First-principles data

crystal; space group; system; method; remark; result
MgZnSe2; R3m; antisite Se on the Zn sublattice; r²SCAN+rVV10 with HSE06 band edges; -; emission width at 300 K (hole capture at charge -1) 0.49 eV
Si0.75Ca0.25Ox glass; -; -; r²SCAN+rVV10; "a learned potential made the glass; this method failed its lab check; its conductivities tend to be low"; "Allen-Feldman thermal conductivity (100 K) 0.433 W/(m K); Allen-Feldman thermal conductivity (150 K) 0.593 W/(m K); Allen-Feldman thermal conductivity (200 K) 0.701 W/(m K); Allen-Feldman thermal conductivity (250 K) 0.778 W/(m K); Allen-Feldman thermal conductivity (400 K) 0.915 W/(m K); Allen-Feldman thermal conductivity (500 K) 0.964 W/(m K)"
Sc5Ga; Cmmm; -; r²SCAN; -; "shear modulus 41.1 GPa; Young's modulus 101 GPa; Poisson ratio 0.23; density 3.62 g/cm³; hydrostatic bulk modulus 62.7 GPa; universal anisotropy index 0.62"
L12 TiCo3; Pm-3m; -1.5% uniaxial strain along [111]; PBEsol+SOC; -; "density of states within about 0.2 eV of the Fermi level 1.329 states/eV per atom; largest spin moment on one atom 0.195 μB; largest orbital moment on one atom, in size 0.013 μB"
Na2LiVCl6; R3; -; r²SCAN+U; -; "Curie temperature 2.6 K; mean field temperature 3.5 K; Curie Weiss temperature 3.5 K; magnon bandwidth 1.4 meV; spin wave stiffness 6.3 meV Å²; exchange stiffness 0.02 pJ/m"
YSn4; Imma; -; r²SCAN; -; "interband ε2 (0.5 eV) 153; interband ε2 (0.75 eV) 104; interband ε2 (1 eV) 78; interband ε2 (1.25 eV) 59; interband ε2 (1.5 eV) 42; interband ε2 (2 eV) 24"
TaSiSb; P4/nmm; -; r²SCAN; -; "elastic constant (C11) 262 GPa; elastic constant (C12) 87.5 GPa; elastic constant (C13) 87.5 GPa; elastic constant (C33) 275 GPa; elastic constant (C44) 106 GPa; elastic constant (C66) 132 GPa"
NbPdSi; Pnma; (001) surface, ending in Nb over Si; r²SCAN; -; surface energy 2.37 J/m2